We ran r2SCAN+rVV10 and r2SCAN on Ge2SeS in R3m, No. 160 and found that its elastic constant C11 is 79.0 GPa, its elastic constant C12 is 22.6 GPa, its elastic constant C13 is 19.2 GPa, its elastic constant C33 is 14.6 GPa, its elastic constant C44 is 9.1 GPa and its elastic constant C14 is -3.3 GPa.